Simulation summary

TiCuBe₁₂ (space group Fm-3c, no. 226) by r2SCAN+rVV10 → density 2.88 g/cm³, energy above competing phases 104 meV/atom, cohesive energy 4.05 eV/atom, states at Fermi level 0.28 per eV per atom
CH₂PN (space group Cm, no. 8) by r2SCAN+D4 → density 1.18 g/cm³, energy above competing phases 553 meV/atom
BaMoO₄ (space group I4₁/amd, no. 141) by r²SCAN → density 4.30 g/cm³, energy above competing phases 35 meV/atom, cohesive energy 5.90 eV/atom; vs measured: BaMoO4 (scheelite, I41/a): density = 4.975 g/cm³
RbPaS3 (space group Pm-3m) by r²SCAN → density 4.72 g/cm³, energy above competing phases -64 meV/atom, cohesive energy 5.02 eV/atom
NiMnAl₂O₆ (space group R3, no. 146) by r2SCAN+U → density 4.87 g/cm³, energy above competing phases 53 meV/atom
cubic Laves phase ThOs₂ by PBE → density 17.66 g/cm³, energy above competing phases 6 meV/atom, cohesive energy 7.94 eV/atom, states at Fermi level 0.85 per eV per atom
α-NaFeO₂ by PBE → density 4.24 g/cm³, energy above competing phases 148 meV/atom, cohesive energy 4.44 eV/atom; vs measured: NaFeO2 (phase not stated): density = 4.05 g/cm³
LiTc₃Pd₂ (space group R3m, no. 160), no spin by r²SCAN → density 10.01 g/cm³, cohesive energy 4.85 eV/atom, states at Fermi level 0.847 per eV per atom
Ba₂YAlO₅ (space group P2₁/m, no. 11) by r²SCAN → density 5.41 g/cm³, energy above competing phases -6 meV/atom, cohesive energy 6.24 eV/atom
GdHfRu₆B₄ (space group Pmmm, no. 47) by r²SCAN → density 10.63 g/cm³, cohesive energy 6.57 eV/atom, states at Fermi level 0.66 per eV per atom
BaNH (space group Pnma, no. 62) by r2SCAN+rVV10 → density 4.96 g/cm³, energy above competing phases -80 meV/atom, cohesive energy 3.90 eV/atom
AgPbSF (space group P4/nmm, no. 129) by r2SCAN+rVV10 → density 8.16 g/cm³, energy above competing phases 3 meV/atom, cohesive energy 3.74 eV/atom